{"formula": "hBN with substitutional C at B(-1,-1), B(0,0), B(1,0), B(1,1), N(-1,-1), N(0,0), N(1,0) and substitutional Be at B(0,-1) under (0, +1)% strain", "xc": "r2SCAN ΔSCF energy and orbital transition dipole, with a fixed refractive index", "radiative lifetime τ_rad [ns]": 1.53}